Simulation summary

According to r2SCAN, CrMo<sub>2</sub>Nb [F-43m, No. 216] has a 400–700 nm absorption cross section per volume of a sphere in water in the small-particle limit of 8.8 μm²/μm³ and a 700–1350 nm absorption cross section per volume of a sphere in water in the small-particle limit of 3.1 μm²/μm³. At the r2SCAN level, AgLi<sub>2</sub>F<sub>6</sub> [P4<sub>2</sub>/mnm, No. 136] shows a mean atomic volume of 11.2 A^3/atom. At the r2SCAN level, Cu<sub>3</sub>Ti<sub>3</sub>N [Fd-3m, No. 227] (remark: metallic, and in good metals electrons carry most of the heat) shows a Pugh's ratio B/G of 2.15, a longitudinal wave velocity of 6.57 km s⁻¹, a transverse sound velocity of 3.52 km s⁻¹, a v<sub>m</sub> of 3.93 km s⁻¹, a Debye temperature (Θ<sub>D</sub>) of 506 K and a minimum lattice thermal conductivity κ<sub>min</sub> of 1.4 W/mK. According to r2SCAN+rVV10, NiNb<sub>2</sub>S<sub>6</sub> [C2/m, No. 12] has an interband part of Im ε(ω) at a photon energy of 0.5 eV of 2.6, an interband part of Im ε(ω) at a photon energy of 0.75 eV of 4.9, an interband part of Im ε(ω) at a photon energy of 1 eV of 3.5, an interband part of Im ε(ω) at a photon energy of 1.25 eV of 6.3, an interband part of Im ε(ω) at a photon energy of 1.5 eV of 4.5 and an interband part of Im ε(ω) at a photon energy of 2 eV of 7.8. At the r2SCAN level, Ba<sub>4</sub>CaCu<sub>2</sub>O<sub>9</sub>C [Amm2, No. 38] shows a vibrational frequency with the highest IR intensity of 1434 cm⁻¹, an intensity of the strongest IR band of 1962 km/mol, a total infrared intensity of 10563 km/mol and a highest polar LO phonon frequency of 1469 cm⁻¹. At the r2SCAN level, bismuth tetratitanate (Bi<sub>2</sub>Ti<sub>4</sub>O<sub>11</sub>) [C2/c, No. 15] shows an elastic stiffness C11 of 208 GPa, an elastic stiffness C12 of 90.2 GPa, an elastic stiffness C13 of 71.7 GPa, an elastic stiffness C22 of 254 GPa, an elastic stiffness C23 of 84.0 GPa and an elastic stiffness C33 of 191 GPa. At the r2SCAN level, Mg4TaNb3N8 [R-3m] shows a Ta 5d partial density of states at the Fermi level per eV per Ta atom of 0.59, a Nb 4d partial density of states at the Fermi level per eV per Nb atom of 0.88 and a N 2p partial density of states at the Fermi level per eV per N atom of 0.17. At the r2SCAN level, Ca5Ag2Bi [I4/mcm] shows a total spin magnetic moment with spin-orbit coupling of 0.46 μB per formula unit. At the HSE06 level, the C interstitial in m-hafnium(IV) oxide (remark: further charges may be stable) shows a ZPL for capture of a valence-band hole (initial charge state +1) of 3.51 eV, a Franck–Condon shift for hole capture at charge +1 of 1.70 eV, a photoluminescence peak energy for radiative recombination of a valence-band hole with the defect in charge state +1 of 1.81 eV and a free-to-bound emission linewidth at 300 K (hole capture in charge state +1) of 0.92 eV. According to r2SCAN+rVV10, C9H14N2O2 [P-1] has an energy spacing of the two uppermost valence bands of 0.16 eV. At the r2SCAN with HSE06 band edges level, the Ga vacancy in Ga<sub>2</sub>Ca<sub>3</sub>P<sub>4</sub> [C2/c, No. 15] (in the growth that favours it most) (remark: further charges may be stable) shows a defect formation energy of the +3 charge state for E<sub>F</sub> at the valence band edge of 2.15 eV, a defect formation energy of the +2 charge state for E<sub>F</sub> at the valence band edge of 2.21 eV, a defect formation energy of the +1 charge state for E<sub>F</sub> at the valence band edge of 1.92 eV, a defect formation energy of the -1 charge state for E<sub>F</sub> at the valence band edge of 2.66 eV, a defect formation energy of the -2 charge state for E<sub>F</sub> at the valence band edge of 3.47 eV and a defect formation energy of the -3 charge state for E<sub>F</sub> at the valence band edge of 4.08 eV. According to r2SCAN, CuAg<sub>6</sub>(11-20) surface [R-3m, No. 166] (5.7 Å film) has a density of states within about 0.2 eV of the Fermi energy of 0.328 states/eV per atom. At the HSEsol level, Cd<sub>4</sub>P<sub>2</sub>I<sub>3</sub> [Pbca, No. 61] shows a theoretical smallest direct band-gap energy E<sub>g</sub>,dir of 2.37 eV. At the r2SCAN level, Gd2GeO5 [Pnma] shows an electron band mass of 0.53 m_e. According to HSE06+D3(BJ), C<sub>28</sub>H<sub>22</sub>O<sub>2</sub>S<sub>4</sub> [P2<sub>1</sub>/c, No. 14] (at 2 GPa) has a lowest optical phonon frequency at Γ (imaginary shown as negative) of 16.42 cm⁻¹. At the r2SCAN shifted to the HSE06 gap + spin-orbit coupling level, ZnLiCsPo<sub>2</sub> [I-4m2, No. 119] shows a refractive index for 589 nm light polarised normal to the c axis of 3.22 and an index of refraction along c at a wavelength of 589 nm of 2.86. According to MACE-MPA-0 (machine-learned potential), Pt<sub>3</sub>Fe<sub>2</sub>Mo [P4/mmm, No. 123] (-2.4% biaxial strain in the (001) plane, other dimensions held) has a ΔE vs. the undeformed cell of 30.96 meV per atom and a mean biaxial stress (tension positive) of -15.16 GPa. At the r2SCAN+U level, CrBiO<sub>4</sub>F [P2<sub>1</sub>/c, No. 14] shows a net magnetic moment μ of 0.00 μB/atom. According to r2SCAN, Zn4BeS5 [I-4m2] has a theoretical smallest direct band-gap energy E<sub>g</sub>,dir of 3.10 eV. According to r2SCAN+rVV10, the Ti<sub>3</sub>B<sub>4</sub>(001) (Immm)/HfO<sub>2</sub>(111) (Fm-3m) interface has a minimum interfacial distance of 2.01 angstrom. According to r2SCAN+rVV10, Bi<sub>2</sub>PbCs<sub>3</sub> [Ibam, No. 72] has a g(E<sub>F</sub>) of 0.51 per eV per atom. According to r2SCAN, A-type dysprosium sesquioxide(10-11) surface (half a layer of O termination above Dy) (remark: 4f levels left out) has an E<sub>SS</sub> − E<sub>V</sub> (filled surface states) of 0.20 eV, a depth of empty surface states below the conduction band minimum of 0.48 eV and an isotropic surface stress f (tensile positive) of 2.1 N/m. At the optB88-vdW level, PbCs<sub>2</sub>ClI<sub>3</sub> [Immm, No. 71] shows a theoretical bandgap of 2.05 eV. At the r2SCAN with HSE06 band edges level, the H interstitial in rocksalt scandium(III) nitride (in the growth that favours it most) shows a defect formation energy of the +1 charge state for E<sub>F</sub> at the valence band edge of 0.73 eV and a defect formation energy of the 0 charge state for E<sub>F</sub> at the valence band edge of 1.65 eV.